We ran DFT-LDA on ZrNi4Cu (space group F-43m) and found that its unit cell volume (24 atoms) is 283.1 Å³. We ran r2SCAN+U on trigonal AsMnNiO6 (space group P-31c, #163) and found that its unit cell volume is 173.0 Å³ and its number of atoms in the cell is 18. When CsCl-type TaW is calculated with rev-vdW-DF2, the unit cell volume (2 atoms) is 33.53 Å³. We ran DFT (PBEsol) on rhombohedral AgAl4Ni2 (space group R3m, #160) and found that its unit cell volume (hexagonal axes) is 295.6 Å³ and its number of formula units Z is 3. We ran r2SCAN meta-GGA on CdMgSSe (space group R3m) and found that its unit cell volume (hexagonal axes, 24 atoms) is 617.4 Å³. We ran DFT (PBEsol) on cubic cesium hexaiodostannate(IV) (space group Fm-3m, #225) and found that its unit cell volume (Z = 4) is 1540 Å³. We ran r2SCAN meta-GGA on AgScP2O7 (space group P21/c) and found that its unit cell volume is 561.0 Å³ and its number of formula units Z is 4. We ran DFT (PBEsol) on cubic As4La3Pt3 (space group I-43d, #220) and found that its unit cell volume (Z = 4) is 872.7 Å³. We ran DFT (PBEsol) on Nb6Mo3W (space group Amm2) and found that its unit cell volume is 331.2 Å³ and its number of formula units Z is 2. We ran r2SCAN meta-GGA on bcc aluminium and found that its unit cell volume (2 atoms) is 32.38 Å³. We ran DFT (PBEsol) on rhombohedral AlTe6Y3 (space group R-3, #148) and found that its unit cell volume (hexagonal axes) is 928.4 Å³, its number of atoms in the cell is 30 and its volume per atom is 30.95 Å³. When Cs2CaH2F2 (space group I4/mmm) is calculated with r2SCAN+D3(BJ), the unit cell volume (14 atoms) is 310.7 Å³ and the volume per atom is 22.19 Å³. We ran PET-MAD-S 1.6+D3(BJ) (machine-learned potential) on tetragonal AgLi2NbS4 (space group P-42m, #111) and found that its unit cell volume is 214.4 Å³ and its number of formula units Z is 1. We ran r2SCAN meta-GGA on trigonal H3La2Se (space group P-3m1, #164) and found that its unit cell volume (6 atoms) is 100.3 Å³ and its volume per atom is 16.72 Å³. When orthorhombic AuNaSn (space group Pnma, #62) is calculated with r2SCAN meta-GGA, the unit cell volume (12 atoms) is 280.0 Å³. We ran PET-OMat-S (machine-learned potential) on Mo2BSi (space group P63/mmc) and found that its unit cell volume is 105.3 Å³, its number of formula units Z is 2 and its volume per atom is 13.16 Å³. We ran r2SCAN meta-GGA on orthorhombic CdCsLuS3 (space group Cmcm, #63) and found that its unit cell volume (Z = 4) is 678.7 Å³. When trigonal AcFeO6Pt (space group P312, #149) is calculated with r2SCAN+U, the unit cell volume (Z = 1) is 122.0 Å³. We ran PET-OMat-S (machine-learned potential) on tetragonal Co2Fe2N (space group P4/mmm, #123) and found that its unit cell volume is 52.90 Å³ and its number of atoms in the cell is 5. When orthorhombic BaCuLuTe3 (space group Cmcm, #63) is calculated with DFT (PBEsol), the unit cell volume is 702.2 Å³ and the number of formula units Z is 4. When cubic Cu4InSc (space group F-43m, #216) is calculated with r2SCAN meta-GGA, the unit cell volume (Z = 4) is 346.4 Å³ and the volume per atom is 14.43 Å³. We ran r2SCAN meta-GGA on trigonal Ba2F6Mg (space group P-3m1, #164) and found that its unit cell volume is 128.4 Å³ and its number of atoms in the cell is 9. When trigonal Pr2RbTe3 (space group P-3m1, #164) is calculated with r2SCAN+rVV10, the unit cell volume is 220.6 Å³ and the number of formula units Z is 1. We ran r2SCAN meta-GGA on Pb2CdSnTe4 (space group F222) and found that its unit cell volume is 1040 Å³, its number of atoms in the cell is 32 and its volume per atom is 32.50 Å³.